crystal; space group; functional; remark; result
Sc3NiPd2; P4/mmm; r2SCAN; -; "ħω_p 6.3 eV; Fermi velocity v_F (rms) 0.65 ×10⁶ m/s; logarithmic average phonon frequency ω_log 12 meV; root-mean-square phonon energy ħω_2 weighted by electron–phonon coupling 15 meV; product λ⟨ω²⟩ of electron-phonon coupling strength and mean-square phonon energy 82 meV²; phonon energy ħω where cumulative λ(ω) reaches λ/2 10 meV"
Sr3Ni2PuO9; P-3m1; HSE06; -; calculated band gap in one spin channel 3.35 eV
trigonal BaZnO2 (01-12) covered by cubic ScSb (100); -; r²SCAN+rVV10; this method failed a lab check: work of separation; work of separation 1.69 J/m^2
cubic IrP3 (110)/cubic GaAs (110) junction; -; r²SCAN+rVV10 with HSE06 band edges; -; "VBO (film − the substrate) 0.904 eV; CBO (film − the substrate) 0.294 eV"
K3CeBi2Te6; C2/m; HSE06; -; calculated band-gap energy 2.42 eV
La3Mg3Ir2Au; P-62m; r2SCAN; -; "electric field gradient V_zz at La -2.89 ×10²¹ V/m²; magnitude of the La quadrupole coupling constant 14.4 MHz; highest nuclear quadrupole resonance frequency of lanthanum 3.08 MHz; electric field gradient V_zz at Mg 0.43 ×10²¹ V/m²; η of the EFG at Mg 0.95"
LaYV2O8; I-4m2; r2SCAN; -; "bulk-to-shear modulus ratio 2.95; speed of sound (longitudinal) 6.40 km/s; transverse speed of sound 3.09 km/s; average speed of sound 3.48 km/s; T_D 427 K; minimal lattice thermal conductivity (k_min) 1.2 W/mK"
BaZnOSe; Cmcm; r2SCAN; -; "frequency of the highest phonon mode 625 cm-1; highest zone-center longitudinal optical phonon frequency 625 cm-1; phonon band centre 177 cm-1; Debye temperature from the mean phonon frequency 340 K; width of the widest forbidden frequency range between phonon bands 154 cm-1; zero-point energy 33.0 meV atom⁻¹"
Pd14CuAg; Amm2; r2SCAN; -; "magnetization 0.23 T; spin polarisation at the Fermi level -56 %"
C4H6N2O; Fdd2; r²SCAN+SOC; -; "VB spin splitting 0.00 meV; conduction-band spin splitting 0.00 meV"
Ba3GeP4; Pnma; HSE06; -; "calculated minimum direct energy gap 1.27 eV; calculated band gap including spin-orbit coupling 1.15 eV"
Mn2Pd3O8; C2/m; r²SCAN+U; -; "Mn rms displacement from equilibrium along a, ⟨u_a²⟩^(1/2), at 298 K 0.082 Å; r.m.s. amplitude of vibration of manganese parallel to the b axis at 298 K 0.077 Å; u_rms,∥c(Mn, 298 K) 0.090 Å; Pd rms displacement from equilibrium along a, ⟨u_a²⟩^(1/2), at 298 K 0.073 Å; r.m.s. amplitude of vibration of palladium parallel to the b axis at 298 K 0.059 Å; u_rms,∥c(Pd, 298 K) 0.063 Å"